DFT results

Zn2P2S6 [C2/m] was studied in HSEsol, where its unit cell volume equals 404.6 Å³, its number of formula units Z equals 2 and its volume per atom equals 20.23 Å³.

AgNaF4 [I4/mcm] was studied in PBEsol, where its unit cell volume equals 324.0 Å³, its number of formula units Z equals 4 and its volume per atom equals 13.50 Å³.

Cr2MnZnF8 [C2/m] was studied in r²SCAN+U, where its unit cell volume equals 302.9 Å³ and its number of atoms in the cell equals 24.

monoclinic WO2 was studied in r²SCAN+U, where its unit cell volume equals 135.7 Å³ and its number of formula units Z equals 4.